Calculated properties

When monoclinic Ge2BiSbTe5 [Cm] is calculated with PBE, the unit cell volume is 593.6 Å³ and the number of atoms in the cell is 18.
When Nowotny–Juza lithium zinc phosphide is calculated with BEEF-vdW, the conventional cell volume is 192.1 Å³ and the number of formula units Z is 4.
When cubic Sr4Cl5F3 [P-43m] is calculated with PET-MAD-S 1.6 (machine-learned potential), the unit cell volume (12 atoms) is 292.1 Å³ and the volume per atom is 24.34 Å³.
When BiGaAlAs3 [C2221] is calculated with MACE-MPA-0 (machine-learned potential), the unit cell volume (24 atoms) is 655.9 Å³.